Simulation summary

| formula | symmetry | functional | result |
|---|---|---|---|
| trigonal CaCd2As2 | P-3m1 | PBEsol | unit cell volume (Z = 1) 117.1 Å³; volume per atom 23.43 Å³ |
| orthorhombic La2SSe2 | Immm | r2SCAN | unit cell volume (10 atoms) 337.8 Å³; volume per atom 33.78 Å³ |
| orthorhombic EuSmCo10 | Pmmm | PBE+U | cell volume 170.9 Å³; number of formula units Z 1; volume per atom 14.24 Å³ |
| LuNbO4 | Cmc21 | PBEsol | unit cell volume 310.2 Å³; number of atoms in the cell 24 |
| Cd3BAsO3 | P63/mmc | SevenNet-l3i5 (machine-learned potential) | cell volume V (16 atoms) 250.9 Å³ |
| trigonal RbCoBiCl6 | P312 | SevenNet-0 (machine-learned potential) | volume of the conventional unit cell 288.6 Å³; number of atoms in the cell 9 |
| tetragonal ordered Al0.5In0.5 | P4/mmm | PBEsol | unit cell volume (2 atoms) 42.01 Å³; volume per atom 21.01 Å³ |
| chalcopyrite BeSnAs2 | I-42d | LDA | unit-cell volume 344.2 Å³; number of atoms in the cell 16 |
| Rb5NaH6 | P-62m | LDA | unit cell volume 258.3 Å³; number of formula units Z 1; volume per atom 21.53 Å³ |
| W2MoReS8 | P3m1 | PBE+D3(BJ) | cell volume 206.6 Å³; number of atoms in the cell 12 |
| rhombohedral WMoS3Se | R3m | r2SCAN+rVV10 | unit cell volume (hexagonal axes) 336.6 Å³; number of formula units Z 3 |
| Al5GaNP3As2 | Pm | PBEsol | unit cell volume (12 atoms) 230.4 Å³; volume per atom 19.20 Å³ |
| monoclinic Mg4Pt3AuGa2 | C2 | r2SCAN | volume of the conventional unit cell (Z = 2) 354.5 Å³; volume per atom 17.73 Å³ |
| monoclinic Cd3SeTe2 | C2/c | PBEsol | volume of the conventional unit cell (24 atoms) 610.8 Å³; volume per atom 25.45 Å³ |
| Hf2SnGeO8 | C222 | SevenNet-l3i5+D3(BJ) (machine-learned potential) | cell volume 317.2 Å³; number of atoms in the cell 24 |
| cubic Li8Se3O | Pm-3m | PBE | unit cell volume (Z = 1) 184.1 Å³; volume per atom 15.34 Å³ |
| tetragonal TiPt7Ge2 | I4/mmm | r2SCAN | volume of the conventional unit cell (20 atoms) 319.8 Å³; volume per atom 15.99 Å³ |
| monoclinic CaV2O6 | C2/m | r2SCAN+rVV10 | volume of the unit cell 241.9 Å³; number of atoms in the cell 18 |
| In2GaN3 | Cm | GFN1-xTB (tight binding) | conventional cell volume (24 atoms) 376.1 Å³ |
| PbSi3C2Ge2 | Cmm2 | GFN1-xTB (tight binding) | unit cell volume (Z = 2) 276.5 Å³; volume per atom 17.28 Å³ |
| tetragonal HfZr2SiS8 | P-4m2 | PBE | volume of the unit cell 243.2 Å³; number of formula units Z 1; volume per atom 20.27 Å³ |
| bunsenite (NiO) | - | r2SCAN+rVV10 | cell volume V 71.44 Å³; number of formula units Z 4 |
| tetragonal RuIrGa2 | P4/mmm | r2SCAN | unit cell volume (Z = 1) 54.40 Å³; volume per atom 13.60 Å³ |
| triclinic PdSe5SF2 | P1 | r2SCAN+rVV10 | cell volume 195.6 Å³; number of formula units Z 1 |